orthorhombic Tl2PdF3Br (Amm2, No. 38) by PBEsol → mean electron effective mass 0.83 m_e
monoclinic Si4Se5SO2 (C2, No. 5) by r2SCAN → mean electron effective mass 0.59 m_e